First-principles data

r2SCAN+rVV10 gives Y4BiTe2Se (space group P2/m, No. 10) an interband ε2 (3 eV) of 6.1 and an interband ε2 (5 eV) of 8.6.
DFT-r2SCAN gives Ca2Ir2Zn3 (space group C2/m) an interband ε2 (3 eV) of 8.2 and an interband ε2 (5 eV) of 5.1.
DFT-r2SCAN gives AgMgSe2 (space group P4/mmm) an interband ε2 (0.5 eV) of 25, an interband ε2 (0.75 eV) of 10, an interband ε2 (1 eV) of 4.1, an interband ε2 (1.25 eV) of 1.8, an interband ε2 (1.5 eV) of 1.4 and an interband ε2 (2 eV) of 4.6.
DFT-r2SCAN predicts that Ba2Pt3CuSn4 (space group P-4m2) has an interband ε2 (0.5 eV) of 59, an interband ε2 (0.75 eV) of 40, an interband ε2 (1 eV) of 28, an interband ε2 (1.25 eV) of 22, an interband ε2 (1.5 eV) of 21 and an interband ε2 (2 eV) of 15.
DFT-r2SCAN gives Mg5Ga5Sn (space group P-6m2, No. 187) an interband ε2 (3 eV) of 12 and an interband ε2 (5 eV) of 2.2.
DFT-r2SCAN gives YCu6Ga6 (space group Immm, No. 71) an interband ε2 (0.5 eV) of 61, an interband ε2 (0.75 eV) of 38, an interband ε2 (1 eV) of 35, an interband ε2 (1.25 eV) of 33, an interband ε2 (1.5 eV) of 27 and an interband ε2 (2 eV) of 25.
DFT-r2SCAN gives PdIn2Ga3 (space group P63/mmc, No. 194) an interband ε2 (0.5 eV) of 143, an interband ε2 (0.75 eV) of 92, an interband ε2 (1 eV) of 95, an interband ε2 (1.25 eV) of 76, an interband ε2 (1.5 eV) of 53 and an interband ε2 (2 eV) of 26.
DFT-r2SCAN gives CaMg2Zn2In2 (space group R-3m, No. 166) an interband ε2 (3 eV) of 14 and an interband ε2 (5 eV) of 3.7.
DFT-r2SCAN predicts that SrPtAsO6 (space group P312) has an interband ε2 (3 eV) of 1.0 and an interband ε2 (5 eV) of 5.2.
DFT-r2SCAN predicts that Ba3Rh2O7 (space group I4/mmm, No. 139) has an interband ε2 (0.5 eV) of 2.4, an interband ε2 (0.75 eV) of 9.2, an interband ε2 (1 eV) of 1.2, an interband ε2 (1.25 eV) of 2.3, an interband ε2 (1.5 eV) of 2.9 and an interband ε2 (2 eV) of 4.6.
DFT-r2SCAN gives Mg2Au3 (space group Fdd2, No. 43) an interband ε2 (0.5 eV) of 64, an interband ε2 (0.75 eV) of 46, an interband ε2 (1 eV) of 43, an interband ε2 (1.25 eV) of 52, an interband ε2 (1.5 eV) of 33 and an interband ε2 (2 eV) of 20.
DFT-r2SCAN predicts that Ta4RhC2 (space group Cmcm, No. 63) has an interband ε2 (0.5 eV) of 80, an interband ε2 (0.75 eV) of 57, an interband ε2 (1 eV) of 48, an interband ε2 (1.25 eV) of 30, an interband ε2 (1.5 eV) of 26 and an interband ε2 (2 eV) of 23.
DFT-r2SCAN predicts that CaCu3In2 (space group Cmcm) has an interband ε2 (0.5 eV) of 99, an interband ε2 (0.75 eV) of 67, an interband ε2 (1 eV) of 41, an interband ε2 (1.25 eV) of 27, an interband ε2 (1.5 eV) of 18 and an interband ε2 (2 eV) of 20.
r2SCAN+rVV10 predicts that Ba2RhZnN (space group P4/mmm, No. 123) has an interband ε2 (0.5 eV) of 41, an interband ε2 (0.75 eV) of 23, an interband ε2 (1 eV) of 27, an interband ε2 (1.25 eV) of 19, an interband ε2 (1.5 eV) of 11 and an interband ε2 (2 eV) of 10.
DFT-r2SCAN gives Mg10Zn3In3 (space group P-62m, No. 189) an interband ε2 (3 eV) of 5.4 and an interband ε2 (5 eV) of 1.3.
DFT-r2SCAN gives Y4Ni3Ir (space group Pmm2) an interband ε2 (3 eV) of 11 and an interband ε2 (5 eV) of 5.7.
r2SCAN+U predicts that SrAmVO4 (space group I4mm, No. 107) has an interband ε2 (0.5 eV) of 29, an interband ε2 (0.75 eV) of 9.0, an interband ε2 (1 eV) of 6.5, an interband ε2 (1.25 eV) of 2.7, an interband ε2 (1.5 eV) of 1.1 and an interband ε2 (2 eV) of 0.20.
DFT-r2SCAN gives Ag2Au2Zn (space group Cmc21, No. 36) an interband ε2 (0.5 eV) of 116, an interband ε2 (0.75 eV) of 79, an interband ε2 (1 eV) of 38, an interband ε2 (1.25 eV) of 24, an interband ε2 (1.5 eV) of 16 and an interband ε2 (2 eV) of 8.0.
DFT-r2SCAN gives CrFe3B2 (space group Fmm2, No. 42) an interband ε2 (3 eV) of 17 and an interband ε2 (5 eV) of 9.2.
DFT-r2SCAN predicts that Ca2MgPt3Zn4 (space group P-4m2) has an interband ε2 (0.5 eV) of 97, an interband ε2 (0.75 eV) of 62, an interband ε2 (1 eV) of 41, an interband ε2 (1.25 eV) of 29, an interband ε2 (1.5 eV) of 20 and an interband ε2 (2 eV) of 17.
DFT-r2SCAN gives Hf3PtC (space group Cmcm, No. 63) an interband ε2 (0.5 eV) of 50, an interband ε2 (0.75 eV) of 49, an interband ε2 (1 eV) of 34, an interband ε2 (1.25 eV) of 30, an interband ε2 (1.5 eV) of 26 and an interband ε2 (2 eV) of 18.
DFT-r2SCAN predicts that FrZn3F9 (space group P6/mmm) has an interband ε2 (0.5 eV) of 10, an interband ε2 (0.75 eV) of 3.0, an interband ε2 (1 eV) of 2.7, an interband ε2 (1.25 eV) of 1.3, an interband ε2 (1.5 eV) of 0.74 and an interband ε2 (2 eV) of 0.99.
r2SCAN+rVV10 gives K3Ga2Sb2 (space group Immm, No. 71) an interband ε2 (3 eV) of 9.1 and an interband ε2 (5 eV) of 5.6.
r2SCAN+rVV10 gives La6As3TeS2 (space group C2/m, No. 12) an interband ε2 (0.5 eV) of 5.6, an interband ε2 (0.75 eV) of 1.7, an interband ε2 (1 eV) of 0.77, an interband ε2 (1.25 eV) of 0.48, an interband ε2 (1.5 eV) of 0.37 and an interband ε2 (2 eV) of 1.4.
DFT-r2SCAN gives LaAuZn2 (space group F-43m, No. 216) an interband ε2 (3 eV) of 8.6 and an interband ε2 (5 eV) of 6.9.
DFT-r2SCAN predicts that TaNb6Al (space group Pm-3, No. 200) has an interband ε2 (0.5 eV) of 152, an interband ε2 (0.75 eV) of 99, an interband ε2 (1 eV) of 65, an interband ε2 (1.25 eV) of 47, an interband ε2 (1.5 eV) of 40 and an interband ε2 (2 eV) of 30.
DFT-r2SCAN predicts that CaPt2In3 (space group Pn-3m, No. 224) has an interband ε2 (0.5 eV) of 116, an interband ε2 (0.75 eV) of 83, an interband ε2 (1 eV) of 48, an interband ε2 (1.25 eV) of 33, an interband ε2 (1.5 eV) of 20 and an interband ε2 (2 eV) of 11.
DFT-r2SCAN gives Sc4Ru2RhIn (space group R-3m, No. 166) an interband ε2 (0.5 eV) of 48, an interband ε2 (0.75 eV) of 68, an interband ε2 (1 eV) of 53, an interband ε2 (1.25 eV) of 27, an interband ε2 (1.5 eV) of 19 and an interband ε2 (2 eV) of 13.
DFT-r2SCAN predicts that Ba2Pd (space group I41/amd, No. 141) has an interband ε2 (0.5 eV) of 31, an interband ε2 (0.75 eV) of 29, an interband ε2 (1 eV) of 21, an interband ε2 (1.25 eV) of 17, an interband ε2 (1.5 eV) of 14 and an interband ε2 (2 eV) of 7.4.
DFT-r2SCAN gives RhPt3Zn (space group Cmcm, No. 63) an interband ε2 (0.5 eV) of 111, an interband ε2 (0.75 eV) of 79, an interband ε2 (1 eV) of 62, an interband ε2 (1.25 eV) of 53, an interband ε2 (1.5 eV) of 43 and an interband ε2 (2 eV) of 32.
DFT-r2SCAN gives ZrIn3 (space group Pm-3m, No. 221) an interband ε2 (0.5 eV) of 58, an interband ε2 (0.75 eV) of 41, an interband ε2 (1 eV) of 32, an interband ε2 (1.25 eV) of 19, an interband ε2 (1.5 eV) of 16 and an interband ε2 (2 eV) of 21.
DFT-r2SCAN predicts that La2Y2Au3 (space group I213, No. 199) has an interband ε2 (3 eV) of 4.8 and an interband ε2 (5 eV) of 7.5.